r2SCAN+rVV10, from the optical spectrum run on Mg2PtAuSnSb (R3m) finished: ħω_p (Drude) = 6.19 eV
r2SCAN, from the optical spectrum run on Ac3Os (R-3c), wavelength: 633, thickness: 10 finished: ħω_p (Drude) = 2.42 eV
r2SCAN, from the optical spectrum run on Ti3CoN (Cmcm) finished: ħω_p (Drude) = 2.47 eV
r2SCAN+rVV10, from the optical spectrum run on In2SnTa2O6 (R-3) finished: ħω_p (Drude) = 2.55 eV
r2SCAN+rVV10, from the optical spectrum run on Pd3Sn2Sb (Cmcm) finished: ħω_p (Drude) = 5.60 eV